EAM (force field) predicts that CoPt5 [P-62m] has a cell volume of 86.64 Å³ and a number of atoms in the cell of 6.
PET-MAD-S 1.6 (machine-learned potential) predicts that LaO7ScSi2 [C2] has a cell volume (Z = 2) of 280.2 Å³.
r²SCANh predicts that MgHg3Se4 [P-43m] has a cell volume of 227.8 Å³, a number of formula units Z of 1 and a volume per atom of 28.47 Å³.
r2SCAN predicts that C2Nb3 [Fddd] has a cell volume of 1050 Å³ and a number of formula units Z of 16.
vdW-DF gives Na2LiAg2F5 [Imm2] a cell volume (Z = 2) of 284.9 Å³.
r²SCAN+rVV10 predicts that I2O3Tl2 [C2/m] has a cell volume of 663.3 Å³ and a number of formula units Z of 4.
r2SCAN gives O5Y2Zr [C2/c] a cell volume of 437.4 Å³ and a number of formula units Z of 4.
SevenNet-l3i5 (machine-learned potential) gives Ti2V6Zr [C2/m] a cell volume of 273.3 Å³ and a number of atoms in the cell of 18.
r2SCAN gives zinc aluminum selenide [P-3m1] a cell volume (Z = 2) of 312.1 Å³.
PW91 gives AlGaIn2Se6 [P-6m2] a cell volume of 254.4 Å³ and a number of formula units Z of 1.
r2SCAN predicts that manganese disilicide [C2/m] has a cell volume of 141.5 Å³ and a number of formula units Z of 4.
r2SCAN gives GeS2Sc3 [Immm] a cell volume of 226.1 Å³ and a number of formula units Z of 2.
r2SCAN predicts that perovskite LaO3Pd has a cell volume (Z = 4) of 260.2 Å³.
PET-MAD-S 1.6 (machine-learned potential) predicts that Co2Si2TiV [Pmn21] has a cell volume (12 atoms) of 146.7 Å³.
PBE gives F4GaNa [I-4m2] a cell volume of 169.5 Å³ and a number of atoms in the cell of 12.
MACE-MPA-0 (machine-learned potential) gives Pb2SSe [P4/mmm] a cell volume of 115.3 Å³, a number of formula units Z of 1 and a volume per atom of 28.83 Å³.
PBE gives InGaP2 [P3m1] a cell volume of 94.44 Å³ and a number of formula units Z of 1.
r2SCAN gives ErNi2B2 [C2/c] a cell volume of 235.2 Å³, a number of atoms in the cell of 20 and a volume per atom of 11.76 Å³.
LDA gives ordered Y2Hf0.5Zr0.5SiO7 [Cm] a cell volume of 617.9 Å³ and a number of atoms in the cell of 44.
PBEsol predicts that ordered Sn0.5Ge0.25Si0.25 [R3m] has a cell volume (hexagonal axes, 12 atoms) of 331.9 Å³.
revPBE predicts that antifluorite sodium selenide has a cell volume of 335.9 Å³, a number of formula units Z of 4 and a volume per atom of 27.99 Å³.
r2SCAN gives Ca3GaN3 [P4/mmm] a cell volume of 113.5 Å³, a number of formula units Z of 1 and a volume per atom of 16.21 Å³.
MEAM (force field) gives hcp lithium metal [P63/mmc] a cell volume (2 atoms) of 42.52 Å³ and a volume per atom of 21.26 Å³.
HSE06 gives C2KNaPd [P3m1] a cell volume of 108.4 Å³, a number of formula units Z of 1 and a volume per atom of 21.68 Å³.